Calculated properties

Calculations on Y4Ga2Ge5 in P2/m, no. 10 with r2SCAN yield an electrons per atom (filled shells, Ge 4s) of 1.4, a band centre from the Fermi level (filled shells, Ge 4s) of -8.66 eV, an electrons per atom (filled shells, Ge 4p) of 2.8 and a band centre from the Fermi level (filled shells, Ge 4p) of -3.08 eV.
With BLYP, we obtain for CeNi2Al3 in P6/mmm, no. 191 a longitudinal speed of sound of 5.59 km/s, a transverse speed of sound of 3.22 km/s and a Debye temperature of 413 K.
With r2SCAN, we obtain for Mo4WRu3 in P4/mmm, no. 123 a volume of 15.1 Å³ per atom.
With HSE06+SOC, we obtain for AlxGa1−xSb (x = 0.9375)/In0.5625Ga0.4375P0.5Sb0.5, pseudomorphic on InAs(110) an electron barrier from the first layer into the second of -0.775 eV, a hole barrier from the first layer into the second of 0.018 eV, a calculated first layer's gap of 1.345 eV and a calculated second layer's gap of 0.588 eV.